Calculated properties

r²SCAN+rVV10 predicts that tetragonal CeNiB4 (I4/mmm, #139) has a volume of the unit cell of 492.0 Å³, a number of atoms in the cell of 48 and a volume per atom of 10.25 Å³.